First-principles data

| compound | space group | functional | theoretical VBM–CBM gap [eV] |
|---|---|---|---|
| LiCoAsO4 | #62 | HSE06 | 3.94 |